Ca4Pd5Y [P4/mmm, No. 123]
functional: r2SCAN meta-GGA
K0: 64 GPa

AlCuGe2S6 [C2/c, No. 15]
functional: r2SCAN meta-GGA
K0: 27 GPa

AsMgNa [P4/nmm, No. 129]
functional: r2SCAN meta-GGA
K0: 37 GPa

Bi2CuFeO6 [R3, No. 146]
functional: r2SCAN+U
K0: 121 GPa

CCa2CdIr [P4/mmm, No. 123]
functional: HSE06 hybrid DFT
K0: 78 GPa

PbPt3Sn5 [C2/c, No. 15]
functional: r2SCAN meta-GGA
K0: 100 GPa

LaNi2GaP [P4/nmm]
functional: r2SCAN meta-GGA
K0: 130 GPa

La8CoCu2 [C2/m]
functional: r2SCAN meta-GGA
K0: 34 GPa

Cl8Ga2Mn [Pc, No. 7]
functional: r2SCAN+U+rVV10
K0: 15 GPa

Ca2Cu3Ga2 [C2/m]
functional: r2SCAN meta-GGA
K0: 61 GPa

Ca2TaWN5 [Cmc21]
functional: r2SCAN meta-GGA
K0: 62 GPa

Ta2WIr [P4/mmm]
functional: r2SCAN meta-GGA
K0: 277 GPa

AlCr [Pm-3m, No. 221]
functional: DFT (PBEsol)
K0: 123 GPa

Mn5Sb [Cmmm]
functional: r2SCAN meta-GGA
K0: 67 GPa

MnZn2 [I41/amd, No. 141]
functional: r2SCAN meta-GGA
K0: 88 GPa

Sb5Ti10Zn [I422, No. 97]
functional: r2SCAN meta-GGA
K0: 125 GPa